Simulation summary

With DFT (r2SCAN), we obtain for the Nb-Ni-Ga compound Nb4NiGa in P4/mcc, tetragonal (remark: metallic, and in good metals electrons carry most of the heat) a B/G of 1.78, a P-wave velocity VP of 6.20 km/s, a transverse elastic wave velocity vt of 3.52 km/s, an average sound velocity of 3.91 km/s, a Debye temp. of 459 K and an amorphous limit of the lattice thermal conductivity of 1.1 W/mK. Calculations on cesium thulium zinc telluride (CsTmZnTe3) in Cmcm, orthorhombic with r²SCAN+rVV10 yield an enthalpy of formation of -1.3 eV/atom. With EAM (force field), we obtain for the Zr-Ni-Cu compound Zr2Ni3Cu3 in R32, rhombohedral (remark: without LO-TO splitting) a highest Γ-point phonon frequency of 302 1/cm. Calculations on YTiCo2 in P4/mmm with DFT (r2SCAN) (remark: metallic, and in good metals electrons carry most of the heat) yield a B/G of 1.75, a P-wave velocity VP of 5.35 km/s, a transverse elastic wave velocity vt of 3.05 km/s, an average sound velocity of 3.38 km/s, a Debye temp. of 399 K and an amorphous limit of the lattice thermal conductivity of 1.0 W/mK. With r²SCAN+U+rVV10, we obtain for copper iron iodide (Cu2FeI4) in I-42m, tetragonal a volume per atom of 31 Å³/atom. Calculations on the Ta-W-Rh compound Ta2WRh in P4/mmm, tetragonal with DFT (r2SCAN) yield a mean imaginary dielectric constant ε₂ due to interband transitions at wavelengths of 800 to 2500 nm of 41. With hybrid DFT (HSE06), we obtain for SrMgSn2 in Pnma a calculated Eg (with SOC) of 0.00 eV. With DFT-PBEsol, we obtain for the Eu-Ni-Sn compound EuNiSn3 in I4mm, tetragonal a magnetic moment per atom of 1.4 μ_B/atom. Calculations on KLi3FeC6O12 in C2/c, monoclinic with r²SCAN+U yield an effective electron mass at 4° to the c direction of 5.2 m₀, an effective electron mass at 4° to the a* axis of 13 m₀ and an electron m* (∥ b) of 15 m₀. Calculations on potassium plutonium hafnium sulfide (K4Pu3HfS8) in R-3m, rhombohedral with r²SCAN+rVV10 yield a μ0M of 0.45 T and a spin polarisation at the Fermi level of 100 %. Calculations on SbTeSe3 in P21/m with r²SCAN+rVV10 yield a calculated energy gap of 0.0 eV. Calculations on Co3RuGeSi3 in R3, rhombohedral with DFT-PBEsol yield a volume per atom of 12 Å³/atom.